DFT results

Crystal	Symmetry	Case	Method	Remark	Highest phonon wavenumber at q = 0 (without LO–TO splitting) [1/cm]
hexagonal LaCuGe	P-6m2, no. 187	(0001) biaxial strain, ε = +0.75%	vdW-DF3-opt1	without LO-TO splitting	215